Formula & Space group & Functional & N(EF) [per eV per atom] \\
\hline
MnRuGe & P-62m, no. 189 & r²SCAN & 0.32 \\
YCoZn & Pnma, no. 62 & r²SCAN & 0.67 \\
ordered Ta0.75Nb0.25Mn2 & P3m1, no. 156 & r²SCAN & 0.74 \\
Ca3Pt2Zn4 & C2/m, no. 12 & r²SCAN & 0.46 \\
CrCu3Au12 & P4/mmm, no. 123 & r²SCAN & 0.31 \\
MgNiPdIn & F-43m & r²SCAN & 0.47 \\
Hf6PtAs2 & P-62m, no. 189 & r²SCAN & 0.53 \\
Y2Ag & Cmcm & r²SCAN & 0.90 \\
Sr3Co4Si4 & I-43m, no. 217 & r²SCAN & 0.55 \\
ZrAuGaAl & Pmmm, no. 47 & r²SCAN & 0.38 \\
TiRhIrZn & F-43m, no. 216 & r²SCAN & 0.092 \\
Ca5PuS6 & C2/m & r²SCAN & 0.39 \\
Ca2Pd4Sn3As & P-4m2 & r²SCAN & 0.46 \\
Rb3Sr3IrO8 & R-3m & r²SCAN & 0.52 \\
Pt2Cu3Ga & C2/c, no. 15 & r²SCAN & 0.27 \\
Hf2RuB2 & P4/mbm, no. 127 & r²SCAN & 0.27 \\